Computed values

r²SCAN gives V2Ba3O3S4 (No. 173) a (s11 + s12) at T = 0 K of 11.1 1/TPa, an elastic compliance S13 at 0 K of -3.84 1/TPa and an elastic compliance S33 at 0 K of 13.9 1/TPa.
r²SCAN predicts that Al2CuAsSe2 (No. 119) has a (s11 + s12) at T = 0 K of 10.0 1/TPa, an elastic compliance S13 at 0 K of -5.59 1/TPa and an elastic compliance S33 at 0 K of 16.3 1/TPa.
r²SCAN predicts that ordered In0.5Al0.5N (No. 26) has an elastic compliance S11 at 0 K of 4.23 1/TPa, an elastic compliance S22 at 0 K of 4.29 1/TPa, an elastic compliance S33 at 0 K of 3.65 1/TPa, an elastic compliance S12 at 0 K of -1.38 1/TPa, an elastic compliance S13 at 0 K of -0.75 1/TPa and an elastic compliance S23 at 0 K of -0.98 1/TPa.